Calculated properties

When YPd4Au [F-43m] is calculated with r²SCAN, the Pd–Pd nearest-neighbor distance is 2.63 Å, the first-neighbor distance r(Pd–Au) is 3.10 Å and the first-neighbor distance r(Y–Pd) is 3.10 Å.
We ran r2SCAN+rVV10 on Pa$_{2}$CBr [R$\bar{3}$m, No. 166] and found that its incompressibility is 105 GPa.
We ran r²SCAN on Ca$_{3}$Sr$_{3}$Ba$_{2}$ [R32, No. 155] and found that its Bader partial charge averaged over Ba sites is 0.62 e, its Bader partial charge averaged over Sr sites is 0.62 e and its Bader partial charge averaged over Ca sites is -1.04 e.
We ran r2SCAN+rVV10 with HSE06 band edges on a Na(110)/GaN(11$\bar{2}$0) stack and found that its Schottky barrier Φ$_{n}$ is 0.73 eV.
We ran r2SCAN+rVV10 on Ba8Bi3AsBr4 [R-3m] and found that its first-neighbor distance r(Ba–As) is 3.31 Å, its first-neighbor distance r(Ba–Bi) is 3.42 Å and its first-neighbor distance r(Ba–Br) is 3.50 Å.
When LiPO$_{3}$ [P2$_{1}$/c, No. 14] is calculated with r²SCAN, the elastic tensor component C$_{46}$ is 1.2 GPa.
When Ag$_{2}$EuSiS$_{4}$ [I222, No. 23] is calculated with r²SCAN, the electric field gradient V$_{zz}$ at Ag is 12.0 ×10²¹ V/m², the silver electric field gradient (EFG) asymmetry parameter is 0.80, the electric field gradient V$_{zz}$ at Eu is -8.68 ×10²¹ V/m², the europium electric field gradient (EFG) asymmetry parameter is 0.07, the Eu quadrupolar coupling constant C$_{Q}$ (absolute value) is 190 MHz and the max. NQR freq. (Eu) is 56.8 MHz.
We ran r²SCAN on Al$_{5}$N$_{4}$As [I$\bar{4}$m2, No. 119] and found that its lowest zone-center optical phonon frequency (negative if imaginary) is 109.7 cm-1.
When Zn$_{4}$Mg$_{8}$Sr [I4/mmm, No. 139] is calculated with r²SCAN, the absorptive part of the interband relative permittivity at 3 eV is 6.9 and the absorptive part of the interband relative permittivity at 5 eV is 1.6.
We ran SevenNet-l3i5 (machine-learned potential) on ScGaSi2 [P-3m1] and found that its mean atomic volume is 18.4 A^3/atom.
When wurtzite-stannite HgCu$_{2}$SiSe$_{4}$ is calculated with r2SCAN with spin–orbit coupling (remark: The undoped crystal's own electrons and holes change the coefficient by 10 μV/K or more up to 10¹⁹ per cm³ at 600 K and up to 10²⁰ at 900 K, and the second set's often at heavier doping and lower temperature too. Those values, of which some even have their sign reversed, hang on the gap, and on giving electrons and holes the same relaxation time. r2SCAN usually makes a gap too narrow. HSE06 gives these bands a gap of 1.01 eV), the 300 K conductivity-to-relaxation-time ratio (undoped) is 0.0049 ×10¹⁸ per Ω m s, the 600 K conductivity-to-relaxation-time ratio (undoped) is 0.22 ×10¹⁸ per Ω m s and the 900 K conductivity-to-relaxation-time ratio (undoped) is 0.97 ×10¹⁸ per Ω m s.
We ran r2SCAN+rVV10 on WS$_{2}$(0001) [P6$_{3}$/mmc]/MgAl$_{2}$O$_{4}$(111) [Fd$\bar{3}$m] and found that its work of separation is 0.79 J/m², its d$_{min}$ (film–substrate) is 2.32 Å and its interface dipole potential is 0.68 eV.
We ran r²SCAN on Rh$_{6}$HfSc$_{5}$ [Cmmm, No. 65] and found that its elastic tensor component C$_{11}$ is 224 GPa, its elastic tensor component C$_{12}$ is 105 GPa, its elastic tensor component C$_{13}$ is 136 GPa, its elastic tensor component C$_{22}$ is 223 GPa, its elastic tensor component C$_{23}$ is 137 GPa and its elastic tensor component C$_{33}$ is 202 GPa.
We ran HSE06 with spin–orbit coupling on conduction-band electrons in Ga$_{2}$CaAs$_{2}$ [P6$_{3}$/mmc, No. 194] and found that its thermoelectric power at room temperature and a carrier density of 1e+18 cm⁻³ is -398 uV/K, its thermoelectric power at room temperature and a carrier density of 1e+19 cm⁻³ is -208 uV/K, its thermoelectric power at room temperature and a carrier density of 1e+20 cm⁻³ is -75 uV/K and its thermoelectric power at room temperature and a carrier density of 1e+21 cm⁻³ is -48 uV/K.
We ran HSE on Al$_{Mg}$ in Zn$_{3}$MgO$_{4}$ [Pmn2$_{1}$, No. 31] and found that its trap level E$_{t}$ − E$_{v}$ (+1/0) is 3.15 eV and its donor ionization energy (+1/0) is 0.06 eV.
We ran r²SCAN on a nearest-neighbor N$_{O}$–V$_{Y}$ pair in cubic Y$_{2}$O$_{3}$ [Ia$\bar{3}$, No. 206] (remark: N_O–v_Y(-4) may not be converged) and found that its trap level E$_{t}$ − E$_{v}$ (-3/-4) is 3.28 eV.
When W$_{3}$Lu$_{2}$Ba$_{6}$O$_{18}$ [R$\bar{3}$m, No. 166] (T = 300 K) is calculated with r²SCAN, the 50% quantile of the κ$_{L}$-weighted phonon frequency distribution for a 100 nm grain size is 73 cm-1 and the 90% quantile of the κ$_{L}$-weighted phonon frequency distribution for a 100 nm grain size is 296 cm-1.
We ran r2SCAN+rVV10 and r2SCAN on rock-salt CaPo and found that its frequency of the strongest IR mode is 149 cm-1, its IR intensity of the most intense mode is 490 km/mol, its combined IR intensity of all vibrational modes is 490 km/mol and its max. polar LO freq. is 199 cm-1.
We ran r2SCAN+U on TiCuO$_{2}$ [Pmma, No. 51] and found that its DOS(E$_{F}$) is 0.10 per eV per atom.
When Pt$_{6}$PdCo$_{5}$ [Cmmm, No. 65] is calculated with r²SCAN, the formation energy per atom is -0.13 eV/atom.
When GaSeS [P1, No. 1] is calculated with r2SCAN+rVV10 and r2SCAN, the maximum longitudinal piezoelectric modulus e is 1.03 C/m2, the highest longitudinal piezoelectric charge constant d is 22.3 pC/N, the max. shear d coefficient is 26.8 pC/N, the magnitude of d$_{h}$ is 18.4 pC/N, the maximum longitudinal g coefficient is 195 mV m/N and the (k_t²)_max is 13.9 %.
We ran r2SCAN+U on Bi7Fe3Ti3O21 [Cm] and found that its average Bader volume per Bi atom is 18.9 Å^3, its average Bader volume per Fe atom is 7.4 Å^3, its average Bader volume per Ti atom is 7.1 Å^3 and its average Bader volume per O atom is 12.9 Å^3.
We ran r2SCAN shifted to the HSE06 gap on RbB3O5 [C2/c] and found that its static index of refraction (electronic only) is 1.60, its electronic part of the relative permittivity (ε$_{el}$) is 2.56, its refractive index at 589 nm is 1.61, its birefringence Δn at long wavelengths is 0.066, its double refraction for 589 nm light is 0.067 and its ν$_{d}$ is 93.
When Bi$_{3}$Y$_{2}$La [Immm, No. 71] is calculated with r2SCAN+rVV10, the computed energy band gap is 0.00 eV.
When a ZrZn/AlGaN$_{2}$(10$\bar{1}$0) Schottky contact is calculated with r2SCAN with HSE06 band edges (remark: this method failed its lab check), the Schottky barrier Φ$_{n}$ is 0.96 eV and the Schottky barrier Φ$_{p}$ is 3.22 eV.
When Cu6Mn13Ga5Te24 [C222] is calculated with a learned potential, Reuss's bound at 300 K, on a structure that the potential relaxed and DFT didn't, the Reuss-averaged bulk modulus B$_{R}$ at room temperature (ML potential) is 46.7 GPa.
We ran r2SCAN+rVV10 on BiFeO$_{3}$(11$\bar{2}$0) [R3c]/SnO$_{2}$(100) [P4$_{2}$/mnm] and found that its d$_{min}$ (film–substrate) is 1.96 Å.
In experiments on Si (Fd-3m), the defect level below the conduction band is 0.62 eV (for Ir, donor, substitutional, DLTS) and the defect level below the conduction band is 0.24 eV (for Ir, acceptor, substitutional, DLTS). When Ir$_{Si}$ in Si is calculated with r2SCAN with HSE06 band edges, the trap level E$_{t}$ − E$_{v}$ (+1/0) is 0.54 eV, the donor ionization energy (+1/0) is 0.60 eV, the acceptor ionization energy (0/-1) is 0.95 eV and the trap depth E$_{c}$ − E$_{t}$ (0/-1) is 0.20 eV.
We ran r2SCAN+U on MnBaF$_{5}$ [P2$_{1}$2$_{1}$2$_{1}$, No. 19] (T = 300 K) and found that its 50% quantile of the κ$_{L}$-weighted phonon frequency distribution for a 100 nm grain size is 46 cm-1 and its 90% quantile of the κ$_{L}$-weighted phonon frequency distribution for a 100 nm grain size is 154 cm-1.
When germanium-antimony-selenium-sulfur glass (22 at.% Ge, 20 at.% Sb, 19 at.% Se and 39 at.% S) is calculated with r2SCAN+rVV10 (remark: a learned potential made the glass), the density is 4.07 g/cm^3.
When NiSb(0001) [P6$_{3}$/mmc]/Cu$_{3}$Sn(001) [Pmmn] is calculated with r2SCAN+rVV10, the work of separation is 2.20 J/m², the d$_{min}$ (film–substrate) is 2.36 Å and the contact potential difference Φ(NiSb) − Φ(Cu$_{3}$Sn) is -0.04 eV.
When alpha-MnNaO$_{2}$ [C2/m, No. 12] is calculated with r2SCAN+U, the sodium phonon band centre is 229 cm-1, the manganese phonon band centre is 273 cm-1 and the oxygen phonon band centre is 422 cm-1.